DFT results

## Zr3N2 in Immm, orthorhombic
r2SCAN results
E_f: -1.60 eV/atom

## CaSnF4 in P4/mmm, tetragonal
r2SCAN results
E_f: -3.24 eV/atom